First-principles data

Crystal, Space group, Method, Result
Ni2Lu3Ge3, No. 63, DFT-r2SCAN, lutetium 5d density of states at the Fermi energy per eV per lutetium atom 0.33; lutetium 4f density of states at the Fermi energy per eV per lutetium atom 0.002; nickel 3d density of states at the Fermi energy per eV per nickel atom 0.31; germanium 4s density of states at the Fermi energy per eV per germanium atom 0.013; germanium 4p density of states at the Fermi energy per eV per germanium atom 0.17
LaCo6Si4, P-6m2, DFT-r2SCAN, lanthanum 5d density of states at the Fermi energy per eV per lanthanum atom 0.31; lanthanum 4f density of states at the Fermi energy per eV per lanthanum atom 0.044; cobalt 3d density of states at the Fermi energy per eV per cobalt atom 0.52; silicon 3p density of states at the Fermi energy per eV per silicon atom 0.13
Ag3CuSb3Se8, R-3m, DFT-r2SCAN, silver 4d density of states at the Fermi energy per eV per silver atom 0.097; copper 3d density of states at the Fermi energy per eV per copper atom 0.69; antimony 5s density of states at the Fermi energy per eV per antimony atom 0.15; antimony 5p density of states at the Fermi energy per eV per antimony atom 0.076; selenium 4p density of states at the Fermi energy per eV per selenium atom 0.45
W2GaSi3, P4mm, DFT-r2SCAN, tungsten 5d density of states at the Fermi energy per eV per tungsten atom 0.74; gallium 4s density of states at the Fermi energy per eV per gallium atom 0.010; gallium 4p density of states at the Fermi energy per eV per gallium atom 0.064; silicon 3p density of states at the Fermi energy per eV per silicon atom 0.058
Rh6NiCr5, No. 71, DFT-r2SCAN, chromium 3d density of states at the Fermi energy per eV per chromium atom 0.70; nickel 3d density of states at the Fermi energy per eV per nickel atom 0.83; rhodium 4d density of states at the Fermi energy per eV per rhodium atom 0.63
AuGe13Si17P, Pm, DFT-r2SCAN, gold 5d density of states at the Fermi energy per eV per gold atom 0.17; germanium 4s density of states at the Fermi energy per eV per germanium atom 0.011; germanium 4p density of states at the Fermi energy per eV per germanium atom 0.027; silicon 3p density of states at the Fermi energy per eV per silicon atom 0.071; phosphorus 3p density of states at the Fermi energy per eV per phosphorus atom 0.16
K3Tl2O4, C2/c, DFT-r2SCAN, thallium 6s density of states at the Fermi energy per eV per thallium atom 0.22; thallium 6p density of states at the Fermi energy per eV per thallium atom 0.052; oxygen 2p density of states at the Fermi energy per eV per oxygen atom 0.21
Pr2PdGa12, P4/nbm, DFT-r2SCAN, praseodymium 5d density of states at the Fermi energy per eV per praseodymium atom 0.37; palladium 4d density of states at the Fermi energy per eV per palladium atom 0.12; gallium 4s density of states at the Fermi energy per eV per gallium atom 0.058; gallium 4p density of states at the Fermi energy per eV per gallium atom 0.17
Ba12RhPd6, R-3, DFT-r2SCAN, barium 5d density of states at the Fermi energy per eV per barium atom 0.74; rhodium 4d density of states at the Fermi energy per eV per rhodium atom 0.15; palladium 4d density of states at the Fermi energy per eV per palladium atom 0.060
Co4Fe3V2, No. 12, DFT-r2SCAN, vanadium 3d density of states at the Fermi energy per eV per vanadium atom 1.03; iron 3d density of states at the Fermi energy per eV per iron atom 0.45; cobalt 3d density of states at the Fermi energy per eV per cobalt atom 0.67
ScY2LaAs4, No. 10, r2SCAN+rVV10, lanthanum 5d density of states at the Fermi energy per eV per lanthanum atom 0.085; lanthanum 4f density of states at the Fermi energy per eV per lanthanum atom 0.025; yttrium 4d density of states at the Fermi energy per eV per yttrium atom 0.076; scandium 3d density of states at the Fermi energy per eV per scandium atom 0.082; arsenic 4s density of states at the Fermi energy per eV per arsenic atom 0.00; arsenic 4p density of states at the Fermi energy per eV per arsenic atom 0.074
Au4Ca2Sr, No. 71, DFT-r2SCAN, strontium 4d density of states at the Fermi energy per eV per strontium atom 0.43; calcium 3d density of states at the Fermi energy per eV per calcium atom 0.32; gold 5d density of states at the Fermi energy per eV per gold atom 0.037
ZnRuY, No. 62, DFT-r2SCAN, yttrium 4d density of states at the Fermi energy per eV per yttrium atom 0.36; ruthenium 4d density of states at the Fermi energy per eV per ruthenium atom 0.85; zinc 3d density of states at the Fermi energy per eV per zinc atom 0.020
La8CoCu2, C2/m, DFT-r2SCAN, lanthanum 5d density of states at the Fermi energy per eV per lanthanum atom 1.00; lanthanum 4f density of states at the Fermi energy per eV per lanthanum atom 0.10; cobalt 3d density of states at the Fermi energy per eV per cobalt atom 0.33; copper 3d density of states at the Fermi energy per eV per copper atom 0.085
GaZn4Pd3Sr2, No. 115, DFT-r2SCAN, strontium 4d density of states at the Fermi energy per eV per strontium atom 0.48; palladium 4d density of states at the Fermi energy per eV per palladium atom 0.18; zinc 3d density of states at the Fermi energy per eV per zinc atom 0.010; gallium 4s density of states at the Fermi energy per eV per gallium atom 0.053; gallium 4p density of states at the Fermi energy per eV per gallium atom 0.84
BiIn6Mg, No. 12, DFT-r2SCAN, indium 5s density of states at the Fermi energy per eV per indium atom 0.097; indium 5p density of states at the Fermi energy per eV per indium atom 0.31; bismuth 6s density of states at the Fermi energy per eV per bismuth atom 0.044; bismuth 6p density of states at the Fermi energy per eV per bismuth atom 0.38